Computed values

Within MS-PBEl, Al₂CuNi₂ (P3m1, trigonal) is found to have a volume of the unit cell (5 atoms) of 65.49 Å³. ZnAsP (I212121) was studied in MACE-MPA-0 (machine-learned potential), where its unit-cell volume equals 252.3 Å³ and its number of formula units Z equals 4. hexagonal gallium telluride (P6₃/mmc, hexagonal) was studied in PBE+D3(BJ), where its unit-cell volume (8 atoms) equals 239.9 Å³. ε-iron monosilicide (P2₁3, cubic) was studied in PET-OMat-S+D3(BJ) (machine-learned potential), where its unit cell volume equals 85.20 Å³ and its number of atoms in the cell equals 8. TiTa₄CN₄ (P3m1, trigonal) was studied in DFT (PBEsol), where its volume of the conventional unit cell (10 atoms) equals 105.8 Å³ and its volume per atom equals 10.58 Å³. WRuCoAl (Pmmm) was studied in r2SCAN meta-GGA, where its volume of the unit cell (4 atoms) equals 54.29 Å³. KReBr6 (R-3) was studied in DFT (PBEsol), where its unit cell volume (hexagonal axes) equals 765.8 Å³ and its number of atoms in the cell equals 24. InCdPS (R3m, rhombohedral) was studied in r2SCAN meta-GGA, where its unit cell volume (hexagonal axes, 12 atoms) equals 307.4 Å³ and its volume per atom equals 25.61 Å³. AlCdCuMn (P4mm, tetragonal) was studied in DFT (PBEsol), where its cell volume equals 57.03 Å³ and its number of atoms in the cell equals 4. Within rev-vdW-DF2, CuV₅ (Cmmm, orthorhombic) is found to have a volume of the conventional unit cell (Z = 2) of 155.6 Å³ and a volume per atom of 12.96 Å³. Within DFT (PBEsol), Zn₂V₃TaC₂ (P3m1, trigonal) is found to have a cell volume of 98.31 Å³ and a number of atoms in the cell of 8. Na2SrCl4 (Cmc21) was studied in r2SCAN meta-GGA, where its volume of the unit cell equals 700.3 Å³, its number of atoms in the cell equals 28 and its volume per atom equals 25.01 Å³.